Computed values

BaCa2Sb2 [P-3m1] by PET-MAD-S 1.6 (machine-learned potential) -> volume 39 Å³/atom
WMo2Re2S10 [Cm], sheet, 1 layer by PBE+D3(BJ) -> cleavage energy 0.5 J/m2
YNiSb [F-43m], at 3 GPa by rSCAN -> theoretical smallest direct gap 1.360 eV
K2Tl2OBr2 [I4/mmm] by rev-vdW-DF2 -> density 4.82 g/cm³, energy above competing phases 160 meV/atom